Simulation summary

Task: estimate the r²SCAN result for K2ZrTiO6 (Cm).
Answer: volume of the unit cell (20 atoms) 267.6 Å³ and volume per atom 13.38 Å³

Task: estimate the Stillinger-Weber (force field) result for Cd2HgSSe2 (Imm2).
Answer: cell volume V (Z = 2) 321.9 Å³

Task: estimate the r²SCAN result for Cu3BiS4 (I-42m).
Answer: cell volume 323.2 Å³ and number of atoms in the cell 16

Task: estimate the r2SCAN+rVV10 result for Ti3AlP4 (P63/mmc).
Answer: unit cell volume (32 atoms) 500.2 Å³

Q: What does PET-OMat-S+D3(BJ) (machine-learned potential) give for zinc thiogallate (P-3m1)?
A: The volume of the conventional unit cell (Z = 2) is 286.7 Å³.

Q: What does mBEEF give for SrTiNb2O8 (C2/m)?
A: The unit-cell volume (24 atoms) is 383.1 Å³.

Q: What does SevenNet-l3i5 (machine-learned potential) give for perovskite-type rubidium niobate (Amm2)?
A: The unit cell volume is 144.6 Å³ and the number of formula units Z is 2.

Q: What does HSE give for ZrSi2C3 (Imm2)?
A: The unit cell volume is 144.8 Å³, the number of formula units Z is 2 and the volume per atom is 12.07 Å³.

Q: What does mBEEF give for Ba2Mg2SiGe (Pmc21)?
A: The unit-cell volume is 335.2 Å³, the number of formula units Z is 2 and the volume per atom is 27.94 Å³.

Task: estimate the GGA-PBEsol result for alpha-tungsten diphosphide.
Answer: unit cell volume 173.0 Å³ and number of formula units Z 4

Task: estimate the MACE-MPA-0 (machine-learned potential) result for ordered Ge0.5Sn0.5HfO4 (P-4m2).
Answer: unit cell volume (12 atoms) 332.6 Å³

Task: estimate the GGA-PBEsol result for ZrRuSi2 (Pmc21).
Answer: unit-cell volume (8 atoms) 124.2 Å³ and volume per atom 15.53 Å³

Q: What does PBE+D3(BJ) give for cadmium(II) chloride (P-4m2)?
A: The unit-cell volume (3 atoms) is 85.61 Å³.

Q: What does r²SCAN give for LaMgAuSi2 (I-4m2)?
A: The unit cell volume (Z = 2) is 199.6 Å³.

Task: estimate the GGA-PBEsol result for hcp Rh (P63/mmc).
Answer: cell volume V (2 atoms) 27.11 Å³

Task: estimate the r²SCAN result for TiGeO4 (I-4m2).
Answer: volume of the conventional unit cell (Z = 2) 131.7 Å³

Task: estimate the r²SCAN result for FeTiSiO5 (Cc).
Answer: unit cell volume (32 atoms) 364.2 Å³

Task: estimate the PET-MAD-S 1.6 (machine-learned potential) result for YPd2Pb2 (I4/mmm) (remark: doubtful: it relaxed to a cell whose proportions differ from the given one's by over 8%).
Answer: unit cell volume 234.5 Å³ and number of atoms in the cell 10

Q: What does r²SCAN give for ZrGaSi (Cmcm)?
A: The unit cell volume is 209.3 Å³ and the number of atoms in the cell is 12.

Q: What does RPBE give for silicon dioxide (I41/amd)?
A: The volume of the unit cell is 108.0 Å³ and the number of atoms in the cell is 12.

Task: estimate the GGA-PBEsol result for cobalt monogermanide (F-43m).
Answer: conventional cell volume (8 atoms) 139.7 Å³ and volume per atom 17.46 Å³

Task: estimate the PET-MAD-S 1.6 (machine-learned potential) result for B1 lanthanum monotelluride.
Answer: conventional cell volume (Z = 4) 268.4 Å³ and volume per atom 33.55 Å³

Q: What does MACE-MPA-0 (machine-learned potential) give for SiZrCrN3 (P3m1)?
A: The volume of the unit cell (6 atoms) is 57.42 Å³.

Q: What does r²SCAN give for Na6Si2O7 (P1)?
A: The volume of the conventional unit cell is 190.1 Å³ and the number of formula units Z is 1.

Task: estimate the r²SCAN result for SrAuO2 (Pmma).
Answer: unit cell volume (8 atoms) 124.1 Å³

Task: estimate the r2SCAN+rVV10 result for ordered Ba0.2Sr0.8O (P63/mmc).
Answer: cell volume V 351.8 Å³ and number of atoms in the cell 20

Task: estimate the r²SCAN result for HfTiCu (P4/nmm).
Answer: unit cell volume (Z = 2) 101.0 Å³

Q: What does PET-OMat-S (machine-learned potential) give for YAl2N3 (P-3m1)?
A: The cell volume (6 atoms) is 62.88 Å³ and the volume per atom is 10.48 Å³.

Q: What does PET-OMat-S (machine-learned potential) give for YAlN2 (P-3m1)?
A: The volume of the unit cell is 138.7 Å³ and the number of formula units Z is 3.

Q: What does r2SCAN+rVV10 give for CaAl2HfO6 (P4/mmm)?
A: The unit cell volume is 96.08 Å³ and the number of formula units Z is 1.

Task: estimate the PET-OMat-S+D3(BJ) (machine-learned potential) result for MgZnSi2As4 (I-4).
Answer: volume of the unit cell 356.8 Å³ and number of atoms in the cell 16

Q: What does r²SCAN give for Sr3GaRhO6 (R-3c)?
A: The conventional cell volume (hexagonal axes, 66 atoms) is 874.5 Å³.